Simulation summary

We ran r²SCAN on Ba2CuTaO6 in Fm-3m (T = 600 K) and found that its lattice heat conductivity is 3.8 W/(m·K), its κ_lat without phonon-isotope scattering is 3.8 W/(m·K), its polycrystalline lattice thermal conductivity (100 nm grain size) is 3.0 W/(m·K), its phonon thermal diffusivity is 1.3 mm²/s, its volumetric heat capacity at constant volume is 3.00 MJ/(m³ K) and its mode-heat-capacity-weighted average anharmonic linewidth as a percentage of frequency is 4.0. We ran r2SCAN + SOC on conduction electrons in TaNiAs in Pnma (remark: The undoped crystal's own electrons and holes change the coefficient by 10 μV/K or more up to 10²⁰ per cm³ at 300 K, up to 10²¹ at 600 K and up to 10²¹ at 900 K, and the second set's often at heavier doping and lower temperature too. Those values, of which some even have their sign reversed, hang on the overlap, and on giving electrons and holes the same relaxation time. r2SCAN can close a real gap. HSE06 gives these bands no gap) and found that its S (600 K, doping 1e+18 cm⁻³) is 22 μV K⁻¹, its S (600 K, doping 1e+19 cm⁻³) is 20 μV K⁻¹, its S (600 K, doping 1e+20 cm⁻³) is 9 μV K⁻¹ and its S (600 K, doping 1e+21 cm⁻³) is -66 μV K⁻¹. We ran r2SCAN+rVV10 on La2YAuTe5 in Cmc21 and found that its m_h* along a is 0.13 m0, its hole effective mass along the c axis is 0.56 m0 and its hole eff. mass (b direction) is 1.0 m0. When Heusler PrCu2In is calculated with r²SCAN, the heat of formation is -0.31 eV atom⁻¹. We ran r2SCAN+rVV10 with HSE06 band edges on InP(110) on top of Rb2Te(110) and found that its valence-band offset (InP minus Rb2Te) is 0.43 eV and its conduction-band offset (InP minus Rb2Te) is -0.71 eV. We ran r²SCAN on Sc6Cu2O in P21/c and found that its bulk modulus is 87 GPa. We ran DD-RSH-CAM on a La_Hg center in ordered Mg0.5Hg0.5S in P3m1 and found that its (0/1+) charge transition level above the VBM is 2.29 eV and its (0/1+) charge transition level below the CBM is 0.02 eV. When Sb2SeS2 in Pnma is calculated with r2SCAN + SOC (remark: The undoped crystal's own electrons and holes change the coefficient by 10 μV/K or more up to 10¹⁸ per cm³ at 600 K and up to 10¹⁹ at 900 K, and the second set's often at heavier doping and lower temperature too. Those values, of which some even have their sign reversed, hang on the gap, and on giving electrons and holes the same relaxation time. r2SCAN usually makes a gap too narrow. HSE06 gives these bands a gap of 0.73 eV), the intrinsic carrier concentration n_i at T = 300 K is 4.6e+14 cm^-3, the intrinsic carrier concentration n_i at T = 600 K is 3e+17 cm^-3 and the intrinsic carrier concentration n_i at T = 900 K is 3.8e+18 cm^-3. When Rb2ZnSi2O6 in C2221 is calculated with r²SCAN, the minimum Si–O interatomic distance is 1.61 Å, the minimum Zn–O interatomic distance is 1.93 Å and the minimum Rb–O interatomic distance is 2.92 Å. We ran r²SCAN on YSc2Ag in Immm and found that its wavelength of the reflectance dip is 670 nm and its reflectance R(λ_dip) is 49 %. When CaAg2TiS4 in I-42m is calculated with r²SCAN, the conduction-band Fröhlich electron–phonon coupling constant is 1.16, the polaron binding energy E_pol (electron) is 41 meV, the polaronic electron mass is 1.2 m0, the hole Fröhlich parameter α_h is 1.23, the polaron binding energy E_p (holes) is 43 meV and the polaronic hole mass is 1.3 m0. When Cu2GaAlTe4 in I-4 is calculated with r2SCAN+rVV10, the specific heat at constant volume at 298 K is 0.258 J g⁻¹ K⁻¹. When BaLaON in Pmc21 is calculated with r²SCAN, the mean atomic volume is 24.2 Å^3/atom. When ordered InAs0.8Sb0.2 in I-4m2 (uniaxially strained by +0.8% along [001]) is calculated with r²SCAN, the lowest optical phonon frequency at Γ (imaginary shown as negative) is 37.89 cm^-1. When Mg4RhCu in P4/mmm is calculated with r²SCAN, the elastic stiffness C11 is 130 GPa, the elastic stiffness C12 is 51.8 GPa, the elastic stiffness C13 is 47.1 GPa, the elastic stiffness C33 is 74.6 GPa, the elastic stiffness C44 is 64.6 GPa and the elastic stiffness C66 is 61.1 GPa. When FrTl2In in P21/m is calculated with r²SCAN, the ω_p is 3.80 eV, the square root of the mean-square Fermi velocity is 6.44 ×10⁵ m/s, the λ × ρ_0 is 24.1 ×10⁻¹⁶ Ω m², the smallest intraband plasma frequency is 1.08 eV, the maximum plasma frequency is 5.16 eV and the ρλ along the most favorable axis is 13.7 ×10⁻¹⁶ Ω m². When positive charge carriers (holes) in K2NaTlF6 in Fm-3m is calculated with r2SCAN + SOC (remark: The holes are so heavy that they may hop rather than move in bands, which the calculation assumes), the highest power factor normalised by the relaxation time at 300 K is 14 ×10¹⁰ W/(m K² s), the highest power factor normalised by the relaxation time at 600 K is 18 ×10¹⁰ W/(m K² s) and the highest power factor normalised by the relaxation time at 900 K is 20 ×10¹⁰ W/(m K² s). When positive charge carriers (holes) in AuGaSe2 in P42/m is calculated with HSE06 + SOC, the highest power factor normalised by the relaxation time at 300 K is 7.3 ×10¹⁰ W/(m K² s), the highest power factor normalised by the relaxation time at 600 K is 18 ×10¹⁰ W/(m K² s) and the highest power factor normalised by the relaxation time at 900 K is 25 ×10¹⁰ W/(m K² s). When C19H13ClF2N2O2 in P-1 is calculated with r2SCAN+rVV10, the energy above the ground-state hull is 313 meV per atom, the atomisation energy per atom is 5.21 eV atom⁻¹ and the ρ_calc is 1.57 g/cc. We ran r2SCAN+rVV10 shifted to the HSE06 gap on C7H14Br2O3 in Pmn21 and found that its optical absorption edge at 1 μm⁻¹ (direct transitions only) is 6.10 eV, its calculated energy difference ΔE (absorption onset minus band gap) is 0.42 eV, its optical absorption edge at 10 μm⁻¹ (direct transitions only) is 6.15 eV, its direct absorption coefficient at 589 nm is 0.00 per μm and its maximum theoretical PV efficiency for a 0.5-micrometer-thick absorber (direct absorption only) is 0.0 %. When Si on B's site in Sr6ScAl(BO3)6 in R-3 (in the growth that favours it most) is calculated with r2SCAN with HSE06 band edges (remark: further charges may be stable), the defect formation energy at the valence band maximum (q = +1) is -2.70 eV. We ran r2SCAN+rVV10 on LiTmIn2Cl6 in P21/c (remark: 4f levels left out) and found that its energy above the ground-state hull is 8 meV per atom and its ρ_calc is 4.01 g/cc. When conduction electrons in ordered W0.5Mo0.5S2 in P-6m2 is calculated with r2SCAN + SOC (remark: The undoped crystal's own electrons and holes change the coefficient by 10 μV/K or more up to 10¹⁸ per cm³ at 900 K, and the second set's often at heavier doping and lower temperature too. Those values hang on the gap, and on giving electrons and holes the same relaxation time. r2SCAN usually makes a gap too narrow. HSE06 gives these bands a gap of 1.34 eV), the S (900 K, doping 1e+18 cm⁻³) is -571 μV K⁻¹, the S (900 K, doping 1e+19 cm⁻³) is -540 μV K⁻¹, the S (900 K, doping 1e+20 cm⁻³) is -346 μV K⁻¹ and the S (900 K, doping 1e+21 cm⁻³) is -161 μV K⁻¹. We ran M11-L on Cs2PdH6 in Fm-3m and found that its electron effective mass m* is 0.88 m0.